Calculated properties

Formula, Symmetry, Case, Functional, ρph(300 K) along the most conductive axis [μΩ·cm], Electrical resistivity anisotropy ratio (max/min), "Ziman resistivity ρe-ph at T = 77 K (r²SCAN plus SOC correction, if any) [μΩ·cm]", "d ln ρe-ph/dT at room temperature (r2SCAN, SOC-corrected where applicable) [% per K]", "Drude momentum relaxation time of electrons at room temperature in r2SCAN, with any spin-orbit coupling correction included [fs]", "Drude plasma frequency from r2SCAN, SOC-corrected where applicable [eV]"
BNZr2, "Cmcm, #63", spin-orbit: if heavy, DFT (r2SCAN), 25.67, 1.46, 2.76, 0.440, 10.7, 3.79